First-principles data

rock salt GaN was studied in DFT (PBEsol), where its energy relative to the wurtzite structure equals 428.1 meV/atom.